{"compound": "pyrite-type MgTe2(110) surface", "system": "terminated by Te over Mg2Te2, from the bulk band edges", "method": "r2SCAN+rVV10", "surface ionization energy [eV]": 5.33}
{"compound": "La2MgNi2Al3 intermetallic", "space_group": "Cm, #8", "method": "r²SCAN", "compression modulus [GPa]": 67}
{"compound": "Ti3Co2In3 intermetallic", "space_group": "P-62m, #189", "method": "MACE-MPA-0 (machine-learned potential)", "compression modulus [GPa]": 122}
{"compound": "GeAsSe(001)/HfO2(001) [Pbca] junction", "method": "r2SCAN+rVV10", "work of separation (WoS) [J/m^2]": 0.371, "minimum distance across the interface d_min [Å]": 2.77, "dipole potential step across the interface [eV]": -1.19}
{"compound": "L10 NiPt", "system": "Ru_{Pt}, 1/16 substitution", "method": "r²SCAN", "electronic DOS in a window of about ±0.4 eV centered on the Fermi energy [states/eV per atom]": 0.978, "spin polarization near the Fermi level [%]": -54.38, "M_tot per cell [Bohr magnetons]": 22.49, "maximum atom-resolved spin moment [Bohr magnetons]": 1.820}
{"compound": "CaAl2SiO6", "space_group": "Cc", "system": "Al and Si on each other's sites, charge: 0", "method": "r²SCAN", "E_f (close antisite pair) [eV]": -0.64}
{"compound": "Sr2AlSn3 intermetallic", "space_group": "Cm, #8", "method": "r²SCAN", "electronic density of states at the Fermi level N(EF) [per eV per atom]": 0.43}
{"compound": "PdAu6Sn intermetallic", "space_group": "P-6m2, #187", "method": "r²SCAN", "absorptive part ε2 of the interband dielectric function averaged from 800 to 2500 nm": 52}
{"compound": "Y2GeCl2", "space_group": "R-3m, #166", "system": "2D slab, 3-layer-thick film", "method": "vdW-DF2", "cleavage energy Ecl [J/m^2]": 0.20}
{"compound": "amorphous Si0.55Ca0.36Mg0.09O1.55", "method": "r2SCAN+rVV10", "remark": "a learned potential made the glass; this method failed its lab check; its conductivities tend to be low", "thermal conductivity (Allen-Feldman, 600 K) [W/(m K)]": 0.961}
{"compound": "Ca2Ge7O16", "space_group": "P-4b2, #117", "method": "r2SCAN with HSE06 band edges", "remark": "only lower bounds", "Fermi-level limit for hole doping measured upward from the top of the valence band [eV]": 2.19, "depth of the n-type pinning level below EC [eV]": 0.01}
{"compound": "P-4m2 AlGaAs2(001) [zincblende (100)] on P4/nmm BaHfN2(001)", "method": "r2SCAN+rVV10", "work of separation (WoS) [J/m^2]": 1.35, "minimum distance across the interface d_min [Å]": 1.93}
{"compound": "bismuth zirconium niobium oxide (Bi3ZrNbO9)", "space_group": "P2_1, #4", "method": "r2SCAN shifted to the HSE06 gap", "refractive index in the long-wavelength limit": 2.29, "high-frequency dielectric constant ε∞": 5.26, "RI at 589 nm": 2.37, "long-wavelength birefringence": 0.042, "Δn at 589 nm": 0.049, "Abbe number Vd": 24}
{"compound": "Zr2Rh/3C-SiC(001) stack", "method": "r2SCAN with HSE06 band edges", "remark": "this method failed its lab check", "Schottky barrier height for electrons [eV]": 0.37, "Schottky barrier height for holes [eV]": 1.85}
{"compound": "Y3Te2S", "space_group": "C2/m, #12", "method": "r2SCAN+rVV10", "wavelength of the dip in reflectivity [nm]": 410, "reflectance at the dip minimum [%]": 18}
{"compound": "ScMgCu4In2 intermetallic", "space_group": "P4/mmm, #123", "method": "r²SCAN", "remark": "metallic, and in good metals electrons carry most of the heat", "K/G": 2.23, "longitudinal sound velocity [km/s]": 4.69, "transverse wave speed cT [km/s]": 2.48, "Debye velocity [km/s]": 2.77, "characteristic Debye temperature Θ [K]": 328, "minimum lattice thermal conductivity [W/(m K)]": 0.85}